crystal & space group & theory & result & measured \\
\hline
K$_{2}$NiPuO$_{6}$ (potassium nickel plutonium oxide) & I4/mmm & hybrid DFT (HSE06) & size of the largest magnetic moment inside any plutonium atomic sphere 1.33 μ_B; size of the largest magnetic moment inside any nickel atomic sphere 0.99 μ_B; size of the largest magnetic moment inside any oxygen atomic sphere 0.12 μ_B & - \\
Bi$_{2}$HgIrO$_{8}$ (bismuth mercury iridium oxide) & Cmmm & hybrid DFT (HSE06) & size of the largest magnetic moment inside any iridium atomic sphere 0.91 μ_B; size of the largest magnetic moment inside any oxygen atomic sphere 0.16 μ_B & - \\
Sr13Mn8O30 & P-1 & hybrid DFT (HSE06) & size of the largest magnetic moment inside any manganese atomic sphere 2.53 μ_B; size of the largest magnetic moment inside any oxygen atomic sphere 0.52 μ_B & - \\
SrFeF$_{6}$ (strontium iron fluoride) & P-1 & hybrid DFT (HSE06) & size of the largest magnetic moment inside any iron atomic sphere 3.26 μ_B; size of the largest magnetic moment inside any fluorine atomic sphere 0.12 μ_B & - \\
Tl2CaCoF6 & R-3m & hybrid DFT (HSE06) & size of the largest magnetic moment inside any cobalt atomic sphere 2.67 μ_B & - \\
Li$_{3}$FeVP$_{2}$O$_{10}$H$_{2}$ & P1 & hybrid DFT (HSE06) & size of the largest magnetic moment inside any iron atomic sphere 3.48 μ_B; size of the largest magnetic moment inside any vanadium atomic sphere 1.55 μ_B & - \\
CaLaMn$_{2}$O$_{6}$ (calcium lanthanum manganese oxide) & P2$_{1}$/m & hybrid DFT (HSE06) & size of the largest magnetic moment inside any manganese atomic sphere 3.14 μ_B & La0.5Ca0.5MnO3 (alloy, Pnma): ordered moment = 3.83 μB (for Mn, 100 K, arrested ferromagnetic phase, cooled in 7 T, warmed in 3 T, neutron diffraction) \\
FeLi$_{3}$O$_{2}$F$_{2}$ & P2/c & hybrid DFT (HSE06) & size of the largest magnetic moment inside any iron atomic sphere 3.95 μ_B; size of the largest magnetic moment inside any oxygen atomic sphere 0.29 μ_B & - \\
CuLiSbO$_{4}$ & Imma & hybrid DFT (HSE06) & size of the largest magnetic moment inside any copper atomic sphere 0.74 μ_B; size of the largest magnetic moment inside any oxygen atomic sphere 0.13 μ_B & - \\
Cs4FeO4 & P21/c & hybrid DFT (HSE06) & size of the largest magnetic moment inside any iron atomic sphere 3.05 μ_B; size of the largest magnetic moment inside any oxygen atomic sphere 0.13 μ_B & - \\
Cs$_{3}$VCl$_{6}$ (cesium vanadium chloride) & P2$_{1}$/c & hybrid DFT (HSE06) & size of the largest magnetic moment inside any vanadium atomic sphere 1.76 μ_B & - \\
Ba$_{2}$CaCr$_{2}$O$_{6}$ (barium calcium chromium oxide) & I4/mmm & hybrid DFT (HSE06) & size of the largest magnetic moment inside any chromium atomic sphere 2.36 μ_B & - \\